- Zn5S3TeSe (P1): MACE-MPA-0 (machine-learned potential) E_form -0.7 eV per atom
- Mg2TiAl5 (I4/mmm): r²SCAN n(Ti 3d) per atom summed over filled states 3.1, occupied Ti 3d band centre relative to EF -1.83 eV, n(Al 3p) per atom summed over filled states 2.5, occupied Al 3p band centre relative to EF -3.65 eV